{"compound": "K1 La1 Te2", "space_group": "R3̄m", "method": "DFT-LDA", "cell volume V (hexagonal axes) [Å³]": 432.0, "number of formula units Z": 3}
{"compound": "Al6 Ni1 Rh5", "space_group": "Cmmm", "method": "HSE12", "conventional cell volume (24 atoms) [Å³]": 308.2}
{"compound": "Cd3 Hg1 Se6 Zn2", "space_group": "P3m1", "method": "DFT (PBE)", "unit cell volume (Z = 1) [Å³]": 332.5, "volume per atom [Å³]": 27.71}
{"compound": "face-centered cubic Au", "method": "DFT (PBE)", "unit cell volume (4 atoms) [Å³]": 72.64, "volume per atom [Å³]": 18.16}
{"compound": "Li2TiF6", "space_group": "P-31m", "method": "DFT (PBEsol)", "cell volume (Z = 1) [Å³]": 91.21}
{"compound": "Ge3 Ta2", "space_group": "C2/m", "method": "PET-OMat-S (machine-learned potential)", "volume of the conventional unit cell [Å³]": 168.3, "number of atoms in the cell": 10}
{"compound": "BaDy2O4", "space_group": "Pnma", "method": "DFT (r2SCAN)", "unit cell volume [Å³]": 435.4, "number of atoms in the cell": 28}
{"compound": "Ag1 Cd3 Co1 Pt3", "space_group": "P4mm", "method": "PET-OMat-S (machine-learned potential)", "unit cell volume [Å³]": 136.5, "number of atoms in the cell": 8}
{"compound": "Hf2 N2 Ti1 V1", "space_group": "Pm", "method": "SevenNet-l3i5 (machine-learned potential)", "conventional cell volume [Å³]": 80.29, "number of formula units Z": 1}
{"compound": "Mo1 N4 Ta3", "space_group": "P6̄m2", "method": "DFT (r2SCAN)", "unit cell volume [Å³]": 84.80, "number of formula units Z": 1}
{"compound": "4H-Ge", "method": "DFT (PBE)", "cell volume V [Å³]": 190.9, "number of atoms in the cell": 8}
{"compound": "Ag1 Pd1 Y2", "space_group": "P4/mmm", "method": "PET-OMAD-S (machine-learned potential)", "conventional cell volume (4 atoms) [Å³]": 87.34}